[r2SCAN] Co₄Ga₃Sn (space group R3̄m, #166): ωp = 3.93 eV, r.m.s. Fermi speed = 5.22 ×10⁵ m/s, ρ0λ product = 17.1 ×10⁻¹⁶ Ω m², lowest Drude plasma frequency = 2.39 eV, ωp,max = 4.50 eV, ρ × λ (best axis) = 13.0 ×10⁻¹⁶ Ω m²
[r2SCAN] ScCoIr₂Ga₄ (space group R3̄m, #166): ωp = 3.28 eV, r.m.s. Fermi speed = 3.61 ×10⁵ m/s, ρ0λ product = 19.9 ×10⁻¹⁶ Ω m², lowest Drude plasma frequency = 1.77 eV, ωp,max = 3.82 eV, ρ × λ (best axis) = 15.0 ×10⁻¹⁶ Ω m²
[r2SCAN] Co₂Al (space group Cmmm, #65): ωp = 5.30 eV, r.m.s. Fermi speed = 6.27 ×10⁵ m/s, ρ0λ product = 12.3 ×10⁻¹⁶ Ω m², lowest Drude plasma frequency = 4.91 eV, ωp,max = 5.58 eV, ρ × λ (best axis) = 10.6 ×10⁻¹⁶ Ω m²
[r2SCAN] La₂Ni₄PtSb₃ (space group P4̄m2, #115): ωp = 3.26 eV, r.m.s. Fermi speed = 3.35 ×10⁵ m/s, ρ0λ product = 16.7 ×10⁻¹⁶ Ω m², lowest Drude plasma frequency = 2.31 eV, ωp,max = 3.64 eV, ρ × λ (best axis) = 14.1 ×10⁻¹⁶ Ω m²